First-principles data

Ba<sub>4</sub>CuGa<sub>3</sub> [Pmm2, No. 25] was studied in r2SCAN, where its unit-cell volume equals 269.4 Å³, its number of atoms in the cell equals 8 and its volume per atom equals 33.68 Å³. Mg2Au4SeS7 [P1] was studied in r2SCAN, where its unit-cell volume (14 atoms) equals 277.9 Å³. SnGe7Se8 [Cm] was studied in rVV10, where its unit-cell volume (32 atoms) equals 816.8 Å³. Pt<sub>5</sub>Se<sub>4</sub> [P2<sub>1</sub>/c, No. 14] was studied in PET-OMat (a learned potential that was trained on PBE), at its own relaxed structure and not DFT's, where its unit-cell volume (Z = 2) equals 344.7 Å³. BaSr<sub>2</sub>In [I4/mmm, No. 139] was studied in HISS, where its unit-cell volume (16 atoms) equals 768.8 Å³. ZrMn<sub>4</sub>Si<sub>2</sub> [P4<sub>2</sub>/mnm, No. 136] was studied in r2SCAN, where its unit-cell volume equals 198.5 Å³ and its number of formula units Z equals 2. MgBeHg<sub>2</sub>Te<sub>4</sub> [P3m1, No. 156] was studied in PBEsol, where its unit-cell volume (8 atoms) equals 249.3 Å³. Within r2SCAN, RbNaZnS<sub>2</sub> [C2/c, No. 15] is found to have a unit-cell volume (20 atoms) of 507.9 Å³. Ta<sub>4</sub>PtC<sub>3</sub> [P6<sub>3</sub>/mmc, No. 194] was studied in PBEsol, where its unit-cell volume equals 199.5 Å³ and its number of formula units Z equals 2. Cu<sub>3</sub>O [P-31m, No. 162] was studied in r2SCAN+SOC, where its unit-cell volume (Z = 2) equals 85.68 Å³. Within LDA, SrY<sub>8</sub>Si<sub>9</sub> [Cmcm, No. 63] is found to have a unit-cell volume of 1518 Å³, a number of atoms in the cell of 72 and a volume per atom of 21.09 Å³. K<sub>3</sub>MnCr<sub>2</sub>S<sub>6</sub> [C2/m, No. 12] was studied in r2SCAN, where its unit-cell volume equals 496.6 Å³ and its number of atoms in the cell equals 24. Within PBEsol, CuAgAl<sub>2</sub>S<sub>3</sub>Te [Pm, No. 6] is found to have a unit-cell volume (Z = 2) of 349.1 Å³. Zn<sub>2</sub>HfSiO<sub>6</sub> [R3, No. 146] was studied in PBE, where its unit-cell volume (hexagonal axes, Z = 3) equals 314.8 Å³. Ag<sub>2</sub>Zn<sub>2</sub>AlInSe<sub>6</sub> [P1, No. 1] was studied in HSE12s, where its unit-cell volume (12 atoms) equals 303.3 Å³. Within rVV10, Si<sub>2</sub>H<sub>8</sub>N<sub>2</sub> [P2<sub>1</sub>/c, No. 14] is found to have a unit-cell volume of 245.6 Å³, a number of atoms in the cell of 24 and a volume per atom of 10.23 Å³.